DFT results

HfMnRhIr (No. 111); PBEsol; formation energy: -0.56 eV/atom
Hf2ZrPd4Ge2Si2 (Immm); PBEsol; bulk modulus: 176 GPa
Ni3Sn2Sb (Cmcm), (110) surface, 5.9 Å film; HSEsol; work function: 4.50 eV
TaNbB3 (No. 63); r2SCAN; states at the Fermi level per eV per atom of its element (Ta 5d): 0.47; states at the Fermi level per eV per atom of its element (Nb 4d): 0.57; states at the Fermi level per eV per atom of its element (B 2p): 0.078